Simulation summary

KBiSTe in R3m, rhombohedral by PBEsol (remark: without LO-TO splitting) => maximum zone-center phonon frequency (no LO-TO splitting) 205 cm^-1
HfTiMnNiSi2 in P21/m by PBEsol+DMFT at 600 K with a fixed double counting => relative DMFT spectral weight of the magnetic ions at the poorer gap edge (taken as 0 for no gap or a gap set by a wide band) 0.00 %
Zr₂Ru₁₂Si₇ in P6̄, hexagonal by r²SCAN => color coordinate L* 79, CIE 1976 a* coordinate -2, colour coordinate b* -1, CIE 1976 a,b chroma 2
La3Ga5O12 in Ia-3d, at 300 K by r²SCAN => lattice contribution to thermal conductivity in the isotopically pure limit 7.0 W/(m·K), isochoric heat capacity Cv 2.57 MJ/(m³ K), heat-capacity-weighted relative anharmonic linewidth (% of phonon frequency) 1.9, third-order force as a percentage of the second-order force for classical thermal displacements 16
NiNbO₄ in I4₁md, tetragonal by HSE06 => largest sphere-integrated Ni moment magnitude 1.04 μB
Y₄Ag₃Sn in I4/mmm, tetragonal by r²SCAN => reflectance dip wavelength 440 nm, R at the reflectance dip 39 %
PtSi (100) [Pnma] contact to SrBi₂O₄ (100) [C2/m] by r2SCAN+rVV10 with HSE06 band edges (remark: this method failed a lab check: a barrier's change between two metals on one substrate) => n-type Schottky barrier height 0.801 eV, p-type Schottky barrier height 2.73 eV
Ce₃CoGe₃ in Imm2, orthorhombic, bands: pbesol by PBEsol+Gutzwiller with no 4f levels on trivalent Ce => quasiparticle mass renormalisation m*/m_DFT within the Gutzwiller approximation (GA) 1.04, γ per f.u. (Gutzwiller) 11.0 mJ/(mol K²), RMS local magnetic moment along one axis on the most magnetic site (Gutzwiller approximation) 1.30 μB
La₃RuN₄F (110) in I4/mcm, tetragonal by r2SCAN+rVV10 => surface energy γ 1.28 J m⁻²
Lu₅GaS₉ in P1̄, triclinic, magnesium substitutional on gallium by DD-RSH-CAM => (+/3+) transition level above the valence band 0.82 eV, (+/3+) transition level below the conduction band 2.49 eV, (-/+) transition level above the valence band 0.84 eV, (-/+) transition level below the conduction band 2.46 eV
Co₂HfSi₂ in I4/mmm, tetragonal, copper substitutional on silicon, 1 out of 10 by PBEsol => electronic density of states near the Fermi level (within about 0.4 eV) 0.581 states/eV per atom
KSi in P4̄3n, cubic by r²SCAN => ΔH_f -0.14 eV/atom
In2Ge2O7 in Fd-3m, In vacancy by HSE06 => (2+/3+) triple donor level above the valence band 0.49 eV, (2+/3+) triple donor level below the conduction band 2.60 eV, (3-/0) transition level above the valence band 1.30 eV, (3-/0) transition level below the conduction band 1.78 eV
KRe₂O₄F₇ in P2/c, monoclinic by r2SCAN+rVV10 => per-atom electron population of the occupied K(3p) states 6.0, occupied K 3p band centre relative to the VBM -9.48 eV, per-atom electron population of the occupied Re(5d) states 3.7, occupied Re 5d band centre relative to the VBM -4.65 eV, per-atom electron population of the occupied O(2p) states 4.5, occupied O 2p band centre relative to the VBM -1.97 eV
CaHgO₂ in R3̄m, rhombohedral, electrons in the conduction band by HSE06 + SOC => largest ratio of power factor to scattering time at 300 K 20 ×10¹⁰ W/(m K² s), largest ratio of power factor to scattering time at 600 K 48 ×10¹⁰ W/(m K² s), largest ratio of power factor to scattering time at 900 K 76 ×10¹⁰ W/(m K² s)
Ti₅Fe₄Ru in P4/mmm, tetragonal by r²SCAN => elastic stiffness C11 429 GPa, elastic stiffness C12 98.7 GPa, elastic stiffness C13 102 GPa, elastic stiffness C33 427 GPa, elastic stiffness C44 90.6 GPa, elastic stiffness C66 92.2 GPa